Calculated properties

Formula, Symmetry, Theory, Enthalpy of formation [eV per atom]
triclinic ordered LiSnBr0.5Cl2.5, "P1, no. 1", LDA, -1.48